First-principles data

wurtzite CdTe (P63mc) by Stillinger-Weber (force field) => elastic stiffness c44 18.21 GPa, Poisson's ratio (Voigt–Reuss–Hill average) 0.298, v_L (polycrystal) 3.436 km s⁻¹, aggregate shear-wave velocity V_S 1.844 km s⁻¹, Debye characteristic temperature from elastic data 189.3 K; vs experiment: CdTe (zincblende, F-43m): Poisson's ratio 0.41, longitudinal speed of sound 3.4 km/s (300 K), transverse speed of sound 1.7 km/s (300 K), Debye temperature 160 K (calorimetric, low-temperature limit)
SrBePH (P3m1, trigonal) by MACE-MPA-0 (machine-learned potential) => elastic stiffness c44 49.15 GPa, Poisson's ratio (Voigt–Reuss–Hill average) 0.206, v_L (polycrystal) 6.078 km s⁻¹, aggregate shear-wave velocity V_S 3.700 km s⁻¹, Debye characteristic temperature from elastic data 489.0 K
AlB2N2P (P3m1, trigonal) by PET-OMAD-S (machine-learned potential) => elastic stiffness c44 113.1 GPa, Poisson's ratio (Voigt–Reuss–Hill average) 0.265, v_L (polycrystal) 10.58 km s⁻¹, aggregate shear-wave velocity V_S 5.986 km s⁻¹, Debye characteristic temperature from elastic data 939.0 K
HfNi3 (Pm-3m, cubic) by HSE06 => elastic stiffness c44 95.19 GPa, Poisson's ratio (Voigt–Reuss–Hill average) 0.297, v_L (polycrystal) 5.184 km s⁻¹, aggregate shear-wave velocity V_S 2.787 km s⁻¹, Debye characteristic temperature from elastic data 397.8 K
CaB2TiO6 (R-3c, rhombohedral) by MACE-MPA-0 (machine-learned potential) => elastic stiffness c44 26.92 GPa, Poisson's ratio (Voigt–Reuss–Hill average) 0.313, v_L (polycrystal) 7.627 km s⁻¹, aggregate shear-wave velocity V_S 3.976 km s⁻¹, Debye characteristic temperature from elastic data 598.0 K
Zn5CrNi2O8 (P4/mmm, tetragonal) by SevenNet-0 (machine-learned potential) => elastic stiffness c44 46.37 GPa, Poisson's ratio (Voigt–Reuss–Hill average) 0.377, v_L (polycrystal) 5.883 km s⁻¹, aggregate shear-wave velocity V_S 2.611 km s⁻¹, Debye characteristic temperature from elastic data 406.0 K
AgCu2AsSe4 (P-42m, tetragonal) by MACE-MPA-0 (machine-learned potential) => elastic stiffness c44 6.31 GPa, Poisson's ratio (Voigt–Reuss–Hill average) 0.067, v_L (polycrystal) 1.654 km s⁻¹, aggregate shear-wave velocity V_S 1.127 km s⁻¹, Debye characteristic temperature from elastic data 123.1 K
InGeSb2 (R-3m) by PET-OMat-S (machine-learned potential) => elastic stiffness c44 26.18 GPa, Poisson's ratio (Voigt–Reuss–Hill average) 0.374, v_L (polycrystal) 3.195 km s⁻¹, aggregate shear-wave velocity V_S 1.435 km s⁻¹, Debye characteristic temperature from elastic data 161.1 K
BaPt3Cu2 (P6/mmm, hexagonal) by MACE-MPA-0 (machine-learned potential) => elastic stiffness c44 47.99 GPa, Poisson's ratio (Voigt–Reuss–Hill average) 0.310, v_L (polycrystal) 3.794 km s⁻¹, aggregate shear-wave velocity V_S 1.991 km s⁻¹, Debye characteristic temperature from elastic data 250.4 K
ST12 silicon by GFN1-xTB (tight binding) => elastic stiffness c44 40.78 GPa, Poisson's ratio (Voigt–Reuss–Hill average) 0.243, Vickers hardness (empirical model) 6.115 GPa, v_L (polycrystal) 7.194 km s⁻¹, aggregate shear-wave velocity V_S 4.190 km s⁻¹, Debye characteristic temperature from elastic data 508.0 K; vs experiment: Si (Fd-3m): Poisson's ratio 0.28 (298 K), microindentation hardness 11.27 GPa, longitudinal speed of sound 8.95 km/s (298 K, isotropic average from elastic moduli), Debye temperature 625 K (approximate value); Si (diamond, Fd-3m): transverse speed of sound 5845 m/s (298 K)
PdNi2In (I-4m2, tetragonal) by SevenNet-l3i5 (machine-learned potential) => elastic stiffness c44 58.74 GPa, Poisson's ratio (Voigt–Reuss–Hill average) 0.386, v_L (polycrystal) 4.354 km s⁻¹, aggregate shear-wave velocity V_S 1.875 km s⁻¹, Debye characteristic temperature from elastic data 258.8 K
LaTi2PdAu (I4mm, tetragonal) by MACE-MPA-0 (machine-learned potential) => elastic stiffness c44 7.91 GPa, Poisson's ratio (Voigt–Reuss–Hill average) 0.455, v_L (polycrystal) 3.587 km s⁻¹, aggregate shear-wave velocity V_S 1.032 km s⁻¹, Debye characteristic temperature from elastic data 125.5 K
W2TiCuAl8 (P312) by EAM (force field) (remark: doubtful: it relaxed to a cell whose proportions differ from the given one's by over 8%) => elastic stiffness c44 19.46 GPa, Poisson's ratio (Voigt–Reuss–Hill average) 0.347, v_L (polycrystal) 4.567 km s⁻¹, aggregate shear-wave velocity V_S 2.212 km s⁻¹, Debye characteristic temperature from elastic data 290.3 K
lithium aluminum selenide (I-42d, tetragonal) by MACE-MPA-0 (machine-learned potential) => elastic stiffness c44 30.20 GPa, Poisson's ratio (Voigt–Reuss–Hill average) 0.276, v_L (polycrystal) 4.192 km s⁻¹, aggregate shear-wave velocity V_S 2.333 km s⁻¹, Debye characteristic temperature from elastic data 269.2 K
CsZn4P2As (P4/mmm) by PET-OMat-S (machine-learned potential) => elastic stiffness c44 13.75 GPa, Poisson's ratio (Voigt–Reuss–Hill average) 0.259, v_L (polycrystal) 3.796 km s⁻¹, aggregate shear-wave velocity V_S 2.166 km s⁻¹, Debye characteristic temperature from elastic data 252.3 K
AgZnPO4 (I-4) by PBEsol => elastic stiffness c44 21.50 GPa, Poisson's ratio (Voigt–Reuss–Hill average) 0.399, v_L (polycrystal) 4.808 km s⁻¹, aggregate shear-wave velocity V_S 1.968 km s⁻¹, Debye characteristic temperature from elastic data 275.0 K
InGa4P3As2 (R3m, rhombohedral) by SevenNet-0+D3(BJ) (machine-learned potential) => elastic stiffness c44 21.98 GPa, Poisson's ratio (Voigt–Reuss–Hill average) 0.338, Vickers hardness (empirical model) 3.857 GPa, v_L (polycrystal) 4.671 km s⁻¹, aggregate shear-wave velocity V_S 2.312 km s⁻¹, Debye characteristic temperature from elastic data 275.3 K
KBiSn2O6 (R3, rhombohedral) by PET-MAD-S 1.6 (machine-learned potential) => elastic stiffness c44 72.72 GPa, Poisson's ratio (Voigt–Reuss–Hill average) 0.267, v_L (polycrystal) 5.589 km s⁻¹, aggregate shear-wave velocity V_S 3.151 km s⁻¹, Debye characteristic temperature from elastic data 438.0 K
Ta2WAl (P4/mmm, tetragonal) by MACE-MPA-0 (machine-learned potential) => elastic stiffness c44 79.57 GPa, Poisson's ratio (Voigt–Reuss–Hill average) 0.333, v_L (polycrystal) 4.683 km s⁻¹, aggregate shear-wave velocity V_S 2.341 km s⁻¹, Debye characteristic temperature from elastic data 306.2 K
ZrTa2CrC4 (R3m, rhombohedral) by MACE-MPA-0 (machine-learned potential) => elastic stiffness c44 192.7 GPa, Poisson's ratio (Voigt–Reuss–Hill average) 0.253, v_L (polycrystal) 7.173 km s⁻¹, aggregate shear-wave velocity V_S 4.126 km s⁻¹, Debye characteristic temperature from elastic data 616.1 K
Ca2NiPt3 (R-3m, rhombohedral) by PET-OMat-S (machine-learned potential) => elastic stiffness c44 43.48 GPa, Poisson's ratio (Voigt–Reuss–Hill average) 0.300, v_L (polycrystal) 4.181 km s⁻¹, aggregate shear-wave velocity V_S 2.233 km s⁻¹, Debye characteristic temperature from elastic data 283.1 K
Cs2FeSe2O6 (R-3m, rhombohedral) by MACE-MPA-0 (machine-learned potential) => elastic stiffness c44 9.99 GPa, Poisson's ratio (Voigt–Reuss–Hill average) 0.342, v_L (polycrystal) 3.164 km s⁻¹, aggregate shear-wave velocity V_S 1.550 km s⁻¹, Debye characteristic temperature from elastic data 194.4 K
ilmenite-type magnesium metagermanate (R-3, rhombohedral) by PET-OMAD-S (machine-learned potential) => elastic stiffness c44 81.64 GPa, highest Γ-point phonon frequency of the simulation cell 682.0 cm-1, Poisson's ratio (Voigt–Reuss–Hill average) 0.269, v_L (polycrystal) 7.817 km s⁻¹, aggregate shear-wave velocity V_S 4.396 km s⁻¹, Debye characteristic temperature from elastic data 680.7 K; vs experiment: longitudinal speed of sound 7.97 km/s (ilmenite structure, polycrystal), transverse speed of sound 4.21 km/s (ilmenite structure, polycrystal)
TiOsIrIn (F-43m, cubic) by r2SCAN => elastic stiffness c44 129.9 GPa, Poisson's ratio (Voigt–Reuss–Hill average) 0.293, v_L (polycrystal) 5.200 km s⁻¹, aggregate shear-wave velocity V_S 2.816 km s⁻¹, Debye characteristic temperature from elastic data 373.9 K
CaAuBi (P63/mmc, hexagonal) by PBEsol => elastic stiffness c44 17.35 GPa, Poisson's ratio (Voigt–Reuss–Hill average) 0.337, v_L (polycrystal) 2.858 km s⁻¹, aggregate shear-wave velocity V_S 1.417 km s⁻¹, Debye characteristic temperature from elastic data 159.1 K
Rb2NaBi (P63/mmc, hexagonal), in the unit cell of K2NaBi by BEEF-vdW => elastic stiffness c44 7.07 GPa, Poisson's ratio (Voigt–Reuss–Hill average) 0.272, v_L (polycrystal) 2.614 km s⁻¹, aggregate shear-wave velocity V_S 1.464 km s⁻¹, Debye characteristic temperature from elastic data 139.2 K
AgCuZnSiTe4 (I-4) by PBEsol => elastic stiffness c44 28.79 GPa, Poisson's ratio (Voigt–Reuss–Hill average) 0.326, v_L (polycrystal) 3.726 km s⁻¹, aggregate shear-wave velocity V_S 1.893 km s⁻¹, Debye characteristic temperature from elastic data 209.2 K
Sc2Co3Fe (P63/mmc, hexagonal) by SevenNet-l3i5 (machine-learned potential) => elastic stiffness c44 28.74 GPa, Poisson's ratio (Voigt–Reuss–Hill average) 0.358, v_L (polycrystal) 5.074 km s⁻¹, aggregate shear-wave velocity V_S 2.385 km s⁻¹, Debye characteristic temperature from elastic data 334.3 K
In3AlGa2P3Sb3 (P31m, trigonal), in the unit cell of In3AlGa2As3Sb3 by PBEsol => elastic stiffness c44 23.60 GPa, Poisson's ratio (Voigt–Reuss–Hill average) 0.234, v_L (polycrystal) 4.217 km s⁻¹, aggregate shear-wave velocity V_S 2.486 km s⁻¹, Debye characteristic temperature from elastic data 268.5 K
MgScSn2 (P4/mmm, tetragonal) by MACE-MPA-0 (machine-learned potential) => elastic stiffness c44 17.16 GPa, Poisson's ratio (Voigt–Reuss–Hill average) 0.352
Mn3Si (P63/mmc) by SevenNet-0 (machine-learned potential) (remark: not the ground state) => elastic stiffness c44 33.24 GPa, Poisson's ratio (Voigt–Reuss–Hill average) 0.394, v_L (polycrystal) 5.110 km s⁻¹, aggregate shear-wave velocity V_S 2.138 km s⁻¹, Debye characteristic temperature from elastic data 321.9 K
CaMgPtGaO6 (R3, rhombohedral) by MACE-MPA-0 (machine-learned potential) => elastic stiffness c44 49.65 GPa, highest Γ-point phonon frequency of the simulation cell 612.8 cm-1, ΔH_mix relative to Mg2PtGaO6 (R3) and Ca2PtGaO6 (R3) 34.19 meV atom⁻¹, Poisson's ratio (Voigt–Reuss–Hill average) 0.346, v_L (polycrystal) 5.767 km s⁻¹, aggregate shear-wave velocity V_S 2.799 km s⁻¹